Calculated properties

* CH2ClF [P21], (11-1) surface: r2SCAN+rVV10 surface energy σ 0.19 J/m^2